DFT results

With r2SCAN+rVV10, we obtain for SrAs (P-6m2, no. 187) a total magnetic moment per formula unit of 0.00 μ_B.

Calculations on Mn2CoGa (P4mm) with r2SCAN meta-GGA (remark: doubtful: a reported test of magnetic order or of stability may not show what is said of it; another spin order may be lower) yield a total magnetic moment per formula unit of 7.88 μ_B.

Calculations on CdRbCsSiSe4 (I222, no. 23) with r2SCAN+rVV10 yield a total magnetic moment per formula unit of 0.00 μ_B.

With r2SCAN+rVV10, we obtain for CsAuTeS2 (C2/m) a total magnetic moment per formula unit of 0.00 μ_B.

Calculations on RuW5Ta6 (Immm, no. 71) with r2SCAN meta-GGA yield a total magnetic moment per formula unit of 0.00 μ_B.

With BLYP, we obtain for Cd4FeHf (F-43m, no. 216) (remark: not the ground state) a total magnetic moment per formula unit of 1.43 μ_B.

With DFT-LDA, we obtain for VMoW2Te8 (P3m1, no. 156) (remark: doubtful: the smearing may have much effect on the result; another spin order may be lower) a total magnetic moment per formula unit of 0.55 μ_B.

Calculations on MoZr2O6 (P-1, no. 2) with r2SCAN+U (remark: the magnetic order is undecided) yield a total magnetic moment per formula unit of 2.00 μ_B.

With r2SCAN+rVV10, we obtain for C2H14Cl2CuN10O14 (P-1) a total magnetic moment per formula unit of 1.00 μ_B.

Calculations on β-TiBr3 (P63/mcm) with r2SCAN+U+rVV10 yield a total magnetic moment per formula unit of 0.00 μ_B.

With AM05, we obtain for cubic Laves phase Ru2La a total magnetic moment per formula unit of 0.00 μ_B.

With DFT (PBE), we obtain for AlRuMnTa (F-43m, no. 216) (remark: other calculations of this phase find no net moment) a total magnetic moment per formula unit of 0.91 μ_B.

Calculations on Zn2Sc2C5N10 (P-1, no. 2) with DFT (PBE) yield a total magnetic moment per formula unit of 0.00 μ_B.

Calculations on Ga2SbAs (I-42d) with r2SCAN+rVV10 yield a total magnetic moment per formula unit of 0.00 μ_B.

Calculations on RuIrCu2Al5 (Pmm2) with DFT (PBE) (remark: another spin order may be lower) yield a total magnetic moment per formula unit of 0.68 μ_B.

Calculations on PdFe3Mn (I4mm, no. 107) with DFT (PBEsol) (remark: another spin order may be lower) yield a total magnetic moment per formula unit of 10.96 μ_B.

Calculations on Ni3Cu (Pmmn) with r2SCAN meta-GGA yield a total magnetic moment per formula unit of 1.83 μ_B.

With r2SCAN meta-GGA, we obtain for rhombohedral Al4C3 a total magnetic moment per formula unit of 0.00 μ_B.

Calculations on In5PdPr (P4/mmm, no. 123) with r2SCAN+rVV10 (remark: 4f moments left out) yield a total magnetic moment per formula unit of 0.00 μ_B.

Calculations on Sc15RbO4 (P-6m2, no. 187) with DFT (PBEsol) (remark: the magnetic order is undecided) yield a total magnetic moment per formula unit of 1.37 μ_B.

With revPBE, we obtain for WCeO4Cl (Pc, no. 7) a total magnetic moment per formula unit of 1.00 μ_B.

Calculations on CuCo5Ti2 (I4/mmm, no. 139) with r2SCAN meta-GGA (remark: doubtful; another spin order may be lower) yield a total magnetic moment per formula unit of 3.68 μ_B.

Calculations on ZnN4H8Cl2 (C2/m, no. 12) with r2SCAN+rVV10 yield a total magnetic moment per formula unit of 0.00 μ_B.

With DFT (PBEsol), we obtain for Au2SiSe3 (Cc, no. 9) a total magnetic moment per formula unit of 0.00 μ_B.